{"formula": "Cu₅PtMg₆", "sg": "Cmmm", "xc": "r2SCAN meta-GGA", "Fermi-level DOS including spin-orbit effects [per eV per atom]": 0.30, "cohesion energy calculated with SO coupling [eV per atom]": 3.11}